Simulation summary

When a two-dimensional crystal of orthorhombic Pb₃CdSSe₃ [Imm2] (2-layer-thick film) is calculated with rVV10, the calculated smallest valence-to-conduction band gap at the same k-point is 0.999 eV.